DFT results

compound & space group & functional & result \\
\hline
barium aluminum selenide (BaAl$_{4}$Se$_{7}$) & #31 & r2SCAN & unit-cell volume 640.3 Å³; number of formula units Z 2 \\
Ca5Y3S8 & R-3m & r²SCAN+rVV10 & volume of the conventional unit cell (hexagonal axes) 1049 Å³; number of atoms in the cell 48 \\
Ni$_{2}$Co$_{7}$ intermetallic & #71 & PBEsol & volume of the conventional unit cell (18 atoms) 187.3 Å³ \\
iron rhodium silicide (Fe$_{3}$Rh$_{5}$Si$_{2}$) & #127 & r2SCAN & volume of the unit cell (20 atoms) 276.4 Å³ \\
gallium molybdenum oxide (GaMoO$_{3}$) & #148 & r²SCAN+U & cell volume (hexagonal axes, Z = 6) 324.6 Å³ \\
AlB2-type ZrB$_{2}$ & - & r2SCAN & unit cell volume 30.81 Å³; number of atoms in the cell 3 \\
double perovskite Cs$_{2}$BiCuCl$_{6}$ & #225 & r²SCAN+rVV10 & unit cell volume (40 atoms) 1127 Å³ \\
La$_{3}$Y$_{3}$FePb$_{2}$ intermetallic & #189 & PBEsol & unit cell volume 263.2 Å³; number of atoms in the cell 9 \\
LaSeS & #14 & r2SCAN & volume of the unit cell (12 atoms) 295.7 Å³; volume per atom 24.64 Å³ \\
LiCa2CuSeS2 & R-3m & r2SCAN & volume of the unit cell (hexagonal axes, Z = 6) 847.6 Å³; volume per atom 20.18 Å³ \\
VRu2NiSi2 & Pmc21 & SevenNet-0 (machine-learned potential) & cell volume (12 atoms) 153.1 Å³ \\
Sr$_{4}$BiOsV$_{6}$O$_{22}$ & #1 & r2SCAN & cell volume 469.2 Å³; number of formula units Z 1 \\
antiperovskite Co$_{3}$SnC & - & PBEsol & cell volume 54.84 Å³; number of atoms in the cell 5 \\
MgPd$_{3}$ intermetallic & #59 & EAM (force field) & cell volume (8 atoms) 129.7 Å³ \\
Ni9HfTi8 & P31m & PBEsol & volume of the conventional unit cell (18 atoms) 239.9 Å³; volume per atom 13.33 Å³ \\
Ca4BiTe2Br & I4/mmm & PBEsol & unit cell volume 496.0 Å³; number of formula units Z 2; volume per atom 31.00 Å³ \\
MoGeSi & #15 & r²SCAN+SOC & unit cell volume 170.8 Å³; number of atoms in the cell 12 \\
rubidium tantalum chloride (RbTaCl$_{6}$) & #12 & HSE06 & volume of the conventional unit cell 504.3 Å³; number of atoms in the cell 16; volume per atom 31.52 Å³ \\
Tb$_{2}$PdAg intermetallic & #123 & r2SCAN & volume of the conventional unit cell (4 atoms) 90.32 Å³; volume per atom 22.58 Å³ \\
hafnium titanium oxide (HfTiO$_{4}$) & #18 & PET-OMat-S (machine-learned potential) & conventional cell volume (12 atoms) 137.5 Å³; volume per atom 11.45 Å³ \\
LiNiSn & Cmcm & r2SCAN & volume of the conventional unit cell 189.4 Å³; number of atoms in the cell 12 \\
yttrium tantalum palladium sulfide (Y$_{2}$TaPdS$_{6}$) & #58 & r²SCAN+rVV10 & unit cell volume 406.4 Å³; number of formula units Z 2 \\
lanthanum platinum germanide (LaPtGe$_{3}$) & #107 & PBEsol & cell volume V (10 atoms) 198.6 Å³; volume per atom 19.86 Å³ \\
Sn$_{2}$GeSi & #160 & LDA & volume of the conventional unit cell (hexagonal axes) 324.6 Å³; number of formula units Z 3; volume per atom 27.05 Å³ \\
SnC & I-4m2 & PET-OMat-S (machine-learned potential) & unit-cell volume 340.3 Å³; number of formula units Z 10 \\
Nb2Mo8CuPtAl4 & Cm & r2SCAN & cell volume (32 atoms) 491.6 Å³ \\
Al$_{4}$Se$_{3}$S$_{3}$ & #8 & r²SCAN+rVV10 & unit-cell volume 424.8 Å³; number of formula units Z 2 \\
CaCu2 & Imma & PBE & cell volume V (Z = 4) 225.6 Å³; volume per atom 18.80 Å³ \\
B3PAsSb & P3m1 & PBE & unit cell volume 87.83 Å³; number of atoms in the cell 6 \\
Si & #55 & r2SCAN & unit-cell volume 334.9 Å³; number of atoms in the cell 16; volume per atom 20.93 Å³ \\
C$_{14}$H$_{10}$P$_{4}$ & #2 & rVV10 & unit cell volume 333.1 Å³; number of atoms in the cell 28; volume per atom 11.90 Å³ \\
Si2ON2 & Cmc21 & r²SCAN+rVV10 & unit cell volume 235.2 Å³; number of formula units Z 4; volume per atom 11.76 Å³ \\